Q: What does r²SCAN give for Li9Pb7 [P4/mmm]?
A: The cell volume V (Z = 1) is 343.5 Å³.

Q: What does r²SCANh give for wurtzite-derived Zn2PN3?
A: The cell volume V is 249.4 Å³, the number of formula units Z is 4 and the volume per atom is 10.39 Å³.